Computed values

Compound & Symmetry & Case & Theory & Result \\
\hline
Fe$_{12}$O$_{13}$ & P1 & calculated at 600 K & r2SCAN+U & cubic forces at classical thermal displacements percent of harmonic 27; four phonon percent of heat carrying phonons scattering 9 \\
NZP-type SrTi$_{4}$(PO$_{4}$)$_{6}$ & - & calculated at 300 K & r2SCAN meta-GGA & cubic forces at classical thermal displacements percent of harmonic 13; four phonon percent of heat carrying phonons scattering 21; tunnelling percent of conductivity 48 \\
Ta2Ir2GaSb & I-42d & at 600 K & r2SCAN meta-GGA & cubic forces at classical thermal displacements percent of harmonic 17; four phonon percent of heat carrying phonons scattering 7; tunnelling percent of conductivity 3 \\
MgAlCrS$_{4}$ & Imma & calculated at 300 K & r2SCAN meta-GGA & cubic forces at classical thermal displacements percent of harmonic 17; four phonon percent of heat carrying phonons scattering 4; tunnelling percent of conductivity 2 \\
double perovskite Ca$_{2}$ScSbO$_{6}$ & - & calculated at 300 K & r2SCAN meta-GGA & cubic forces at classical thermal displacements percent of harmonic 15; four phonon percent of heat carrying phonons scattering 9; tunnelling percent of conductivity 8 \\
GeO$_{2}$ (germanium oxide) & I$\bar{4}$m2 & calculated at 300 K & r2SCAN meta-GGA & cubic forces at classical thermal displacements percent of harmonic 15 \\
LiCaSb & Pnma & calculated at 300 K & r2SCAN meta-GGA & cubic forces at classical thermal displacements percent of harmonic 19; four phonon percent of heat carrying phonons scattering 8; tunnelling percent of conductivity 3 \\
rock-salt terbium monosulfide & - & calculated at 300 K & r2SCAN meta-GGA & cubic forces at classical thermal displacements percent of harmonic 17; four phonon percent of heat carrying phonons scattering 46; tunnelling percent of conductivity 0.00 \\
CeSi$_{3}$N$_{5}$ & P2$_{1}$2$_{1}$2$_{1}$ & calculated at 300 K & r2SCAN meta-GGA & cubic forces at classical thermal displacements percent of harmonic 12; four phonon percent of heat carrying phonons scattering 5; tunnelling percent of conductivity 7 \\
monoclinic zirconium oxide & - & calculated at 300 K & r2SCAN meta-GGA & cubic forces at classical thermal displacements percent of harmonic 12; four phonon percent of heat carrying phonons scattering 4; tunnelling percent of conductivity 4 \\
MgCr$_{2}$V$_{2}$S$_{8}$ & Imm2 & calculated at 300 K & r2SCAN meta-GGA & cubic forces at classical thermal displacements percent of harmonic 19; four phonon percent of heat carrying phonons scattering 11; tunnelling percent of conductivity 17 \\
Ag$_{2}$MgSnS$_{4}$ & P$\bar{4}$2m & calculated at 300 K & r2SCAN meta-GGA & cubic forces at classical thermal displacements percent of harmonic 23; four phonon percent of heat carrying phonons scattering 32; tunnelling percent of conductivity 13 \\
MnSc$_{2}$SnO$_{6}$ & R3 & calculated at 300 K & r2SCAN+U & cubic forces at classical thermal displacements percent of harmonic 15; four phonon percent of heat carrying phonons scattering 5; tunnelling percent of conductivity 3 \\
PrBi2O4Cl & P4/mmm & at 300 K & r2SCAN meta-GGA & cubic forces at classical thermal displacements percent of harmonic 15; four phonon percent of heat carrying phonons scattering 13; tunnelling percent of conductivity 4 \\
La$_{2}$ScRhO$_{6}$ & P2$_{1}$/c & calculated at 300 K & r2SCAN meta-GGA & cubic forces at classical thermal displacements percent of harmonic 15; four phonon percent of heat carrying phonons scattering 5; tunnelling percent of conductivity 8 \\
SrSb$_{2}$O$_{4}$ & C2/m & calculated at 600 K & r2SCAN+rVV10 & cubic forces at classical thermal displacements percent of harmonic 22; four phonon percent of heat carrying phonons scattering 13; tunnelling percent of conductivity 20 \\
K$_{2}$CaZrSe$_{4}$ & P2/m & calculated at 600 K & r2SCAN+rVV10 & cubic forces at classical thermal displacements percent of harmonic 29; four phonon percent of heat carrying phonons scattering 17; tunnelling percent of conductivity 21 \\
Ba$_{6}$Te$_{5}$S & C2/m & calculated at 600 K & r2SCAN+rVV10 & cubic forces at classical thermal displacements percent of harmonic 28; four phonon percent of heat carrying phonons scattering 17; tunnelling percent of conductivity 17 \\
BaTe$_{2}$ (barium ditelluride) & I4/mcm & calculated at 300 K & r2SCAN+rVV10 & cubic forces at classical thermal displacements percent of harmonic 23; four phonon percent of heat carrying phonons scattering 10; tunnelling percent of conductivity 6 \\
AlTaO$_{4}$ (aluminium tantalate) & Pbcn & calculated at 600 K & r2SCAN meta-GGA & cubic forces at classical thermal displacements percent of harmonic 18; four phonon percent of heat carrying phonons scattering 8; tunnelling percent of conductivity 18 \\
MnIn$_{2}$Cr$_{2}$S$_{6}$ & C2/m & calculated at 300 K & r2SCAN meta-GGA & cubic forces at classical thermal displacements percent of harmonic 22; four phonon percent of heat carrying phonons scattering 7; tunnelling percent of conductivity 11 \\
PtCr$_{2}$O$_{8}$ & C2/m & calculated at 300 K & r2SCAN+rVV10 & cubic forces at classical thermal displacements percent of harmonic 14; four phonon percent of heat carrying phonons scattering 32; tunnelling percent of conductivity 6 \\
CrGeNbO$_{6}$ & P4$_{2}$nm & calculated at 300 K & r2SCAN+U & cubic forces at classical thermal displacements percent of harmonic 13; four phonon percent of heat carrying phonons scattering 4; tunnelling percent of conductivity 4 \\